Crystal; Space group; System; Method; Remark; Result
Al2RhLa; Cmcm, #63; -; r²SCAN; -; "elastic stiffness C44 45.0 GPa; elastic stiffness C55 72.1 GPa; elastic stiffness C66 23.9 GPa"
BaNiSn2; Cmmm; -; r²SCAN; -; "average Bader charge of Ba 1.21 e; average Bader charge of Ni -0.39 e; average Bader charge of Sn -0.41 e"
IrGa/CdZnTe2(001) stack; -; -; r²SCAN; -; specific interfacial energy 0.85 J/m²
MoSbF6; R-3, #148; in the unit cell of MoBiF6; WC; -; max. atomic spin moment ms 1.689 Bohr magnetons
CrHf6Sb2; P-62m, #189; -; r²SCAN; -; "magnitude of e²qQ/h at the Sb site 7.12 MHz; highest zero-field quadrupole resonance frequency of the Sb nuclei 2.14 MHz"
Sn2CdBeP4; I-4, #82; holes in the valence band; r²SCAN with spin–orbit coupling; -; "maximum PF/τ at 300 K with a Seebeck coefficient of at least 100 μV/K in magnitude 9.2 ×10¹⁰ W/(m K² s); maximum PF/τ at 600 K with a Seebeck coefficient of at least 100 μV/K in magnitude 40 ×10¹⁰ W/(m K² s)"
PtPd4Co; C2/m, #12; -; r²SCAN; -; heat of formation -0.04 eV per atom
glassy HfO2–Ta2O5 (70.1 mol% HfO2, 29.9 mol% Ta2O5); -; -; r²SCAN; a learned potential made the glass; dielectric constant κ (static) 20.054